Computed values

TiPt7 [Fm-3m], (331) surface / DFT-r2SCAN / surface energy γ: 1.98 J m⁻²
Hg<sub>2</sub>PoSe [P2/m, no. 10], (110) slab / r2SCAN+rVV10 / surface energy γ: 0.25 J m⁻²
AgScAs<sub>2</sub> [P4/nmm, no. 129], (100) slab, film 9.6 angstroms in thickness / PET-OMat-S (machine-learned potential) / surface energy γ: 1.00 J m⁻²
σ-AlTa<sub>2</sub> [P4<sub>2</sub>/mnm, no. 136], (100) slab, Al termination above 2 Ta / DFT-r2SCAN / surface energy γ: 2.58 J m⁻²